Y$_{8}$As$_{3}$S$_{4}$ in C2/m, no. 12; DFT (r2SCAN); E_above_hull 21 meV per atom; atomization energy per atom 5.50 eV/atom; density of states at the Fermi level 0.36 per eV per atom; γ$_{bare}$ 12.9 mJ/(mol K²); ρ$_{calc}$ 4.95 g/cm3
RhRu$_{3}$Zr$_{4}$ in Pmmm, no. 47; DFT (r2SCAN); E_above_hull 25 meV per atom; atomization energy per atom 6.62 eV/atom; density of states at the Fermi level 0.51 per eV per atom; γ$_{bare}$ 9.60 mJ/(mol K²); ρ$_{calc}$ 9.20 g/cm3